Q: What does r2SCAN+rVV10 give for a tetragonal ZnSnP2(110)/tetragonal AgInS2(110) junction?
A: The W_sep is 1.52 J m-2, the shortest interatomic distance across the interface is 2.42 Å and the interface dipole is -0.20 eV.